| Formula | Symmetry | System | Method | Remark | Result |
|---|---|---|---|---|---|
| ilmenite-type ZnSiO3 | R-3 | Zn migration by the interstitial mechanism, charge: 2, path: the easiest | r²SCAN on a learned potential's paths | The barrier in all three directions came out 0.06 eV below that of the easiest path, which can't be so. The two calculations each had a search of their own, and differ in their size corrections or in the hops that they took to DFT, so both are that unsure | migration barrier 1.85 eV |
| SiC (silicon carbide) | - | migration of the argon interstitial, 3C, q=0 | r²SCAN | this method missed its lab check | energy barrier for migration in three dimensions 1.81 eV |
| HfSiO4 (hafnium silicate) | - | migration of the boron interstitial, zircon-type, q=+3 | HSE | this method missed its lab check | migration energy E_m parallel to [0 0 1] 0.60 eV |
| SiGe | F-43m | migration of the bromine interstitial, ordered zinc-blende, q=-1 | HSE | - | 3D migration energy barrier E_m 1.39 eV |
| GaP (gallium phosphide) | - | migration of the helium interstitial, zinc-blende, q=0 | HSE | - | energy barrier for migration in three dimensions 0.75 eV |
| Cu(AsF6)F | Imma | migration of the copper vacancy, ion charge: 2, path: the easiest | r²SCAN on a learned potential's paths | - | migration barrier 1.41 eV |
| Zn2(TeO3)Br2 | Pccn | migration of the zinc interstitial, ion charge: 2, path: the easiest | HSE06 on a learned potential's paths | - | migration barrier 0.68 eV |
| SnO2 (tin dioxide) | P42/mnm | migration of the fluorine interstitial, rutile, q=+1 | r²SCAN | - | E_mig along [1 1 0] 1.61 eV; upper bound to the energy barrier for migration in three dimensions 2.02 eV |
| Si (silicon) | - | migration of the carbon interstitial, diamond-cubic, q=0 | r²SCAN | - | energy barrier for migration in three dimensions 0.65 eV |
| zinc-blende beryllium selenide | F-43m | migration of the selenium vacancy, ion charge: -2, path: the easiest | r²SCAN on a learned potential's paths | - | migration barrier 2.30 eV |
| GaSb (gallium antimonide) | - | migration of the lanthanum interstitial, zinc-blende, q=+3 | RPA+ on r²SCAN's orbitals | - | energy barrier for migration in three dimensions 1.89 eV |
| ZrO2 (zirconia) | P21/c | v_Zr-mediated Mg_Zr diffusion, monoclinic, q=-6 | r²SCAN | The guest and the vacancy have formal charges of one sign, so they may repel, and be kept together only by the definition | E_mig along [0 0 1] 1.89 eV; maximum E_saddle among steps that move the dopant 1.54 eV; upper limit of the migration energy within the (1 0 0) plane 2.33 eV; upper bound to the energy barrier for migration in three dimensions 3.14 eV |